Computed values

At the r²SCAN, from the optical spectrum level, hexagonal Ge3PdY2 (space group P6/mmm) shows a free-carrier plasma frequency ωp of 3.29 eV. According to PBE, from the optical spectrum, cubic GaIrSi (space group F-43m) (wavelength: 532, thickness: 10) has a free-carrier plasma frequency ωp of 7.37 eV. At the r²SCAN, from the optical spectrum level, tetragonal Ag2InTi2 (space group I4/mmm) shows a free-carrier plasma frequency ωp of 4.01 eV. At the PBEsol, from the optical spectrum level, orthorhombic RuSn2Y (space group Cmcm) (wavelength: 633, thickness: 10) shows a free-carrier plasma frequency ωp of 3.41 eV. At the r²SCAN, from the optical spectrum level, cubic BCaPd3 (space group Pm-3m) shows a free-carrier plasma frequency ωp of 3.98 eV. At the PBEsol, from the optical spectrum level, rhombohedral HfLuSbTe (space group R3m) (wavelength: 800, thickness: 10) shows a free-carrier plasma frequency ωp of 4.36 eV. At the r²SCAN+rVV10, from the optical spectrum level, SbTe (space group Fm-3m) shows a free-carrier plasma frequency ωp of 10.41 eV. At the r²SCAN+rVV10, from the optical spectrum level, trigonal CCl2Nb2Pb (space group P-3m1) shows a free-carrier plasma frequency ωp of 5.37 eV. According to r²SCAN, from the optical spectrum, tetragonal AcSbTe (space group I4/mmm) has a free-carrier plasma frequency ωp of 4.58 eV. At the r²SCAN, from the optical spectrum level, orthorhombic CaCdLi (space group Imm2) shows a free-carrier plasma frequency ωp of 4.68 eV. According to PBEsol, from the optical spectrum, tetragonal BaIn2Pb2 (space group I4/mmm) (wavelength: 300, thickness: 10) has a free-carrier plasma frequency ωp of 4.30 eV. According to r²SCAN, from the optical spectrum, Pd15P2 (space group R-3) has a free-carrier plasma frequency ωp of 3.12 eV. According to r²SCAN+rVV10, from the optical spectrum, rhombohedral Al4C5Zr2 (space group R-3m) has a free-carrier plasma frequency ωp of 2.38 eV. At the r²SCAN, from the optical spectrum level, orthorhombic CTeTh3 (space group Cmcm) shows a free-carrier plasma frequency ωp of 2.01 eV. At the r²SCAN, from the optical spectrum level, orthorhombic AuCaZn (space group Pnma) (wavelength: 633, thickness: 10) shows a free-carrier plasma frequency ωp of 5.05 eV. At the r²SCAN, from the optical spectrum level, tetragonal Ca2CuN2 (space group I4/mmm) shows a free-carrier plasma frequency ωp of 1.91 eV. According to r²SCAN, from the optical spectrum, tetragonal Ga2LiMg (space group I4/mmm) (wavelength: 207, thickness: 10) has a free-carrier plasma frequency ωp of 8.89 eV. According to r²SCAN+rVV10, from the optical spectrum, K2Hf3Se6 (space group C2/m) has a free-carrier plasma frequency ωp of 3.33 eV. According to PBEsol, from the optical spectrum, cubic PtSr2 (space group Fm-3m) (wavelength: 633, thickness: 10) has a free-carrier plasma frequency ωp of 1.58 eV. At the r²SCAN+rVV10, from the optical spectrum level, trigonal BHfO (space group P-3m1) shows a free-carrier plasma frequency ωp of 2.99 eV. At the PBEsol, from the optical spectrum level, tetragonal AlMo2Nb (space group P42/mmc) (wavelength: 633, thickness: 10) shows a free-carrier plasma frequency ωp of 3.18 eV. At the r²SCAN, from the optical spectrum level, cubic BiLi2Mg (space group Fm-3m) shows a free-carrier plasma frequency ωp of 5.97 eV. According to PBEsol, from the optical spectrum, cubic Au2BaK (space group Fm-3m) (wavelength: 633, thickness: 10) has a free-carrier plasma frequency ωp of 3.98 eV. At the r²SCAN, from the optical spectrum level, tetragonal Al2Ga2Li (space group I4/mmm) shows a free-carrier plasma frequency ωp of 9.52 eV. According to r²SCAN, from the optical spectrum, orthorhombic GaMg2 (space group Pnma) has a free-carrier plasma frequency ωp of 6.27 eV. At the r²SCAN, from the optical spectrum level, orthorhombic BaIn4P (space group Cmcm) shows a free-carrier plasma frequency ωp of 4.71 eV. According to PBE, from the optical spectrum, PdSn (space group Pm-3m) (wavelength: 633, thickness: 10) has a free-carrier plasma frequency ωp of 7.11 eV. At the r²SCAN+rVV10, from the optical spectrum level, monoclinic CClY (space group C2/m) (wavelength: 633, thickness: 10) shows a free-carrier plasma frequency ωp of 3.92 eV. According to r²SCAN+rVV10, from the optical spectrum, tetragonal Bi4KLi2Na2 (space group I4mm) has a free-carrier plasma frequency ωp of 6.69 eV. According to r²SCAN+rVV10, from the optical spectrum, orthorhombic KNa4Sb4 (space group Immm) has a free-carrier plasma frequency ωp of 5.15 eV. According to r²SCAN, from the optical spectrum, In2TeSe (space group R-3m) has a free-carrier plasma frequency ωp of 6.23 eV. According to r²SCAN, from the optical spectrum, Sr2Mg2Zn (space group Immm) has a free-carrier plasma frequency ωp of 3.89 eV.